Calculated properties

MgBaGe in P4/nmm, no. 129 was studied in r2SCAN, where its interband ε2 (0.5 eV) equals 7.3, its interband ε2 (0.75 eV) equals 4.3, its interband ε2 (1 eV) equals 3.9, its interband ε2 (1.25 eV) equals 5.1, its interband ε2 (1.5 eV) equals 6.0 and its interband ε2 (2 eV) equals 22.
Au<sub>2</sub>Cu<sub>4</sub>Pt<sub>3</sub> in C2/m, no. 12 was studied in r2SCAN, where its interband ε2 (0.5 eV) equals 81, its interband ε2 (0.75 eV) equals 53, its interband ε2 (1 eV) equals 44, its interband ε2 (1.25 eV) equals 36, its interband ε2 (1.5 eV) equals 29 and its interband ε2 (2 eV) equals 19.
Within r2SCAN, Al<sub>8</sub>Pd<sub>3</sub>Ca<sub>3</sub> in C2/m, no. 12 is found to have an interband ε2 (3 eV) of 13 and an interband ε2 (5 eV) of 5.4.
PdMgSc in I4mm, no. 107 was studied in r2SCAN, where its interband ε2 (3 eV) equals 7.8 and its interband ε2 (5 eV) equals 7.5.
SrSbAs in P2<sub>1</sub>/m, no. 11 was studied in r2SCAN+rVV10, where its interband ε2 (0.5 eV) equals 23, its interband ε2 (0.75 eV) equals 21, its interband ε2 (1 eV) equals 19, its interband ε2 (1.25 eV) equals 30, its interband ε2 (1.5 eV) equals 12 and its interband ε2 (2 eV) equals 6.7.
UNi2Sn in Fm-3m was studied in r2SCAN, where its interband ε2 (0.5 eV) equals 59, its interband ε2 (0.75 eV) equals 63, its interband ε2 (1 eV) equals 43, its interband ε2 (1.25 eV) equals 33, its interband ε2 (1.5 eV) equals 21 and its interband ε2 (2 eV) equals 18.
Within r2SCAN, Al<sub>2</sub>AgTi in P4/mmm, no. 123 is found to have an interband ε2 (3 eV) of 13 and an interband ε2 (5 eV) of 12.
Within r2SCAN, ZnAuAg in P-6m2, no. 187 is found to have an interband ε2 (3 eV) of 3.6 and an interband ε2 (5 eV) of 4.0.
Al<sub>2</sub>Cu<sub>2</sub>Ni<sub>2</sub>ZrHf in P-4m2, no. 115 was studied in r2SCAN, where its interband ε2 (0.5 eV) equals 4.9, its interband ε2 (0.75 eV) equals 50, its interband ε2 (1 eV) equals 42, its interband ε2 (1.25 eV) equals 30, its interband ε2 (1.5 eV) equals 22 and its interband ε2 (2 eV) equals 13.
Ga<sub>2</sub>Rh<sub>2</sub>La in I4/mmm, no. 139 was studied in r2SCAN, where its interband ε2 (3 eV) equals 9.7 and its interband ε2 (5 eV) equals 7.0.
AlCuTi in P-62m, no. 189 was studied in r2SCAN, where its interband ε2 (3 eV) equals 12 and its interband ε2 (5 eV) equals 12.
Sc2CoRh in P4/mmm was studied in r2SCAN, where its interband ε2 (0.5 eV) equals 54, its interband ε2 (0.75 eV) equals 45, its interband ε2 (1 eV) equals 35, its interband ε2 (1.25 eV) equals 20, its interband ε2 (1.5 eV) equals 15 and its interband ε2 (2 eV) equals 12.
Within r2SCAN, Zr2ZnGe2 in C2/m is found to have an interband ε2 (0.5 eV) of 65, an interband ε2 (0.75 eV) of 43, an interband ε2 (1 eV) of 35, an interband ε2 (1.25 eV) of 30, an interband ε2 (1.5 eV) of 25 and an interband ε2 (2 eV) of 21.
In<sub>5</sub>MgSc<sub>2</sub> in Amm2, no. 38 was studied in r2SCAN, where its interband ε2 (3 eV) equals 17 and its interband ε2 (5 eV) equals 5.5.
GaCuRh<sub>2</sub> in Fm-3m, no. 225 was studied in r2SCAN, where its interband ε2 (3 eV) equals 13 and its interband ε2 (5 eV) equals 5.5.
Within r2SCAN, Pd<sub>4</sub>SrNa in F-43m, no. 216 is found to have an interband ε2 (3 eV) of 7.4 and an interband ε2 (5 eV) of 3.8.
ordered SrIn<sub>0.25</sub>Ga<sub>0.75</sub> in Pmm2, no. 25 was studied in r2SCAN, where its interband ε2 (3 eV) equals 6.8 and its interband ε2 (5 eV) equals 5.0.
Ag<sub>3</sub>BaSi<sub>2</sub> in C2/m, no. 12 was studied in r2SCAN, where its interband ε2 (0.5 eV) equals 36, its interband ε2 (0.75 eV) equals 25, its interband ε2 (1 eV) equals 24, its interband ε2 (1.25 eV) equals 22, its interband ε2 (1.5 eV) equals 17 and its interband ε2 (2 eV) equals 11.
Zn<sub>6</sub>MgY<sub>2</sub> in P-3m1, no. 164 was studied in r2SCAN, where its interband ε2 (0.5 eV) equals 121, its interband ε2 (0.75 eV) equals 59, its interband ε2 (1 eV) equals 44, its interband ε2 (1.25 eV) equals 28, its interband ε2 (1.5 eV) equals 19 and its interband ε2 (2 eV) equals 9.6.
Within r2SCAN, Co<sub>2</sub>Y<sub>3</sub>Ge<sub>7</sub> in Cmmm, no. 65 is found to have an interband ε2 (0.5 eV) of 52, an interband ε2 (0.75 eV) of 30, an interband ε2 (1 eV) of 27, an interband ε2 (1.25 eV) of 25, an interband ε2 (1.5 eV) of 25 and an interband ε2 (2 eV) of 23.
Within r2SCAN, AuAg<sub>3</sub>Ba<sub>4</sub> in Pmm2, no. 25 is found to have an interband ε2 (0.5 eV) of 27, an interband ε2 (0.75 eV) of 25, an interband ε2 (1 eV) of 23, an interband ε2 (1.25 eV) of 21, an interband ε2 (1.5 eV) of 13 and an interband ε2 (2 eV) of 7.7.
Within r2SCAN, SrLaPt2As2 in P-3m1 is found to have an interband ε2 (3 eV) of 9.0 and an interband ε2 (5 eV) of 6.4.
L21 InAu<sub>2</sub>Ce was studied in r2SCAN, where its interband ε2 (3 eV) equals 9.5 and its interband ε2 (5 eV) equals 7.0.
Ti2TaRu in P4/mmm was studied in r2SCAN, where its interband ε2 (3 eV) equals 21 and its interband ε2 (5 eV) equals 13.
Within r2SCAN, Zn<sub>5</sub>CuTi<sub>2</sub> in I4/mmm, no. 139 is found to have an interband ε2 (0.5 eV) of 29, an interband ε2 (0.75 eV) of 22, an interband ε2 (1 eV) of 13, an interband ε2 (1.25 eV) of 17, an interband ε2 (1.5 eV) of 20 and an interband ε2 (2 eV) of 20.
Within r2SCAN, NbSc<sub>2</sub>N<sub>3</sub> in Pnma, no. 62 is found to have an interband ε2 (3 eV) of 2.3 and an interband ε2 (5 eV) of 7.9.
Within r2SCAN+rVV10, CoNi<sub>2</sub>S<sub>6</sub> in C2/m, no. 12 is found to have an interband ε2 (3 eV) of 12 and an interband ε2 (5 eV) of 4.6.
Within r2SCAN, AuPdSrBa in F-43m, no. 216 is found to have an interband ε2 (0.5 eV) of 13, an interband ε2 (0.75 eV) of 4.3, an interband ε2 (1 eV) of 2.4, an interband ε2 (1.25 eV) of 1.9, an interband ε2 (1.5 eV) of 6.5 and an interband ε2 (2 eV) of 17.
Within r2SCAN, Ga<sub>12</sub>Rh<sub>6</sub>Ba in R-3m, no. 166 is found to have an interband ε2 (0.5 eV) of 57, an interband ε2 (0.75 eV) of 45, an interband ε2 (1 eV) of 33, an interband ε2 (1.25 eV) of 25, an interband ε2 (1.5 eV) of 18 and an interband ε2 (2 eV) of 19.
AlGa<sub>2</sub>Mg<sub>3</sub> in Ibam, no. 72 was studied in r2SCAN, where its interband ε2 (3 eV) equals 14 and its interband ε2 (5 eV) equals 2.7.
CuPt<sub>2</sub>Sc<sub>4</sub> in R-3m, no. 166 was studied in r2SCAN, where its interband ε2 (3 eV) equals 6.7 and its interband ε2 (5 eV) equals 9.4.
TaNiRhIr in Pmmm was studied in r2SCAN, where its interband ε2 (0.5 eV) equals 18, its interband ε2 (0.75 eV) equals 27, its interband ε2 (1 eV) equals 30, its interband ε2 (1.25 eV) equals 29, its interband ε2 (1.5 eV) equals 32 and its interband ε2 (2 eV) equals 37.